When CaLa4Ga5 (P4/mmm, no. 123) is calculated with r2SCAN, the interband imaginary permittivity ε″ at 0.5 eV is 35, the interband imaginary permittivity ε″ at 0.75 eV is 31, the interband imaginary permittivity ε″ at 1 eV is 39, the interband imaginary permittivity ε″ at 1.25 eV is 42, the interband imaginary permittivity ε″ at 1.5 eV is 35 and the interband imaginary permittivity ε″ at 2 eV is 25.